Calculated properties

At the r²SCAN+rVV10 level, SrMn2Sb2 in P-3m1 shows a vib. free energy (50 K) of 23 meV/atom, a vib. free energy (100 K) of 17 meV/atom, a vib. free energy (200 K) of -7 meV/atom, a vib. free energy (298 K) of -43 meV/atom, a vib. free energy (600 K) of -198 meV/atom and a vib. free energy (1000 K) of -463 meV/atom.
At the DFT (r2SCAN) level, Ca5Ga3 in I4/mcm shows a vib. free energy (50 K) of 23 meV/atom, a vib. free energy (100 K) of 17 meV/atom, a vib. free energy (200 K) of -7 meV/atom, a vib. free energy (298 K) of -42 meV/atom, a vib. free energy (600 K) of -196 meV/atom and a vib. free energy (1000 K) of -459 meV/atom.
According to r²SCAN+U, O3VZn in Pnma, No. 62 has a vib. free energy (50 K) of 65 meV/atom, a vib. free energy (100 K) of 64 meV/atom, a vib. free energy (200 K) of 55 meV/atom, a vib. free energy (298 K) of 40 meV/atom, a vib. free energy (600 K) of -45 meV/atom and a vib. free energy (1000 K) of -213 meV/atom.
According to DFT (r2SCAN), LaCrO4F in C2/m has a vib. free energy (50 K) of 66 meV/atom, a vib. free energy (100 K) of 63 meV/atom, a vib. free energy (200 K) of 50 meV/atom, a vib. free energy (298 K) of 28 meV/atom, a vib. free energy (600 K) of -73 meV/atom and a vib. free energy (1000 K) of -263 meV/atom.
At the DFT (r2SCAN) level, sodium cuprate(III) (NaCuO2) in C2/m, No. 12 shows a vib. free energy (50 K) of 64 meV/atom, a vib. free energy (100 K) of 63 meV/atom, a vib. free energy (200 K) of 53 meV/atom, a vib. free energy (298 K) of 36 meV/atom, a vib. free energy (600 K) of -52 meV/atom and a vib. free energy (1000 K) of -225 meV/atom.
At the r²SCAN+U level, CrMnO6Y2 in P2_1/c, No. 14 shows a vib. free energy (50 K) of 66 meV/atom, a vib. free energy (100 K) of 65 meV/atom, a vib. free energy (200 K) of 57 meV/atom, a vib. free energy (298 K) of 43 meV/atom, a vib. free energy (600 K) of -39 meV/atom and a vib. free energy (1000 K) of -203 meV/atom.
At the r²SCAN+rVV10 level, Ag2MgGeSe4 in I-4 shows a vib. free energy (50 K) of 26 meV/atom, a vib. free energy (100 K) of 19 meV/atom, a vib. free energy (200 K) of -8 meV/atom, a vib. free energy (298 K) of -45 meV/atom, a vib. free energy (600 K) of -202 meV/atom and a vib. free energy (1000 K) of -470 meV/atom.
According to DFT (r2SCAN), 3C-silicon carbide in F-43m, No. 216 has a vib. free energy (50 K) of 112 meV/atom, a vib. free energy (100 K) of 112 meV/atom, a vib. free energy (200 K) of 110 meV/atom, a vib. free energy (298 K) of 104 meV/atom, a vib. free energy (600 K) of 58 meV/atom and a vib. free energy (1000 K) of -50 meV/atom.
At the DFT (r2SCAN) level, MnNbP in Pnma, No. 62 shows a vib. free energy (50 K) of 46 meV/atom, a vib. free energy (100 K) of 45 meV/atom, a vib. free energy (200 K) of 34 meV/atom, a vib. free energy (298 K) of 13 meV/atom, a vib. free energy (600 K) of -90 meV/atom and a vib. free energy (1000 K) of -285 meV/atom.
According to DFT (r2SCAN), LaO6SbZr in P312, No. 149 has a vib. free energy (50 K) of 64 meV/atom, a vib. free energy (100 K) of 62 meV/atom, a vib. free energy (200 K) of 52 meV/atom, a vib. free energy (298 K) of 35 meV/atom, a vib. free energy (600 K) of -55 meV/atom and a vib. free energy (1000 K) of -229 meV/atom.
At the r²SCAN+rVV10 level, Bi3S2Te in P-3m1, No. 164 shows a vib. free energy (50 K) of 19 meV/atom, a vib. free energy (100 K) of 10 meV/atom, a vib. free energy (200 K) of -20 meV/atom, a vib. free energy (298 K) of -62 meV/atom, a vib. free energy (600 K) of -236 meV/atom and a vib. free energy (1000 K) of -525 meV/atom.
According to r²SCAN+rVV10, Ca2YAgSe4 in P2/m has a vib. free energy (50 K) of 23 meV/atom, a vib. free energy (100 K) of 17 meV/atom, a vib. free energy (200 K) of -7 meV/atom, a vib. free energy (298 K) of -44 meV/atom, a vib. free energy (600 K) of -199 meV/atom and a vib. free energy (1000 K) of -464 meV/atom.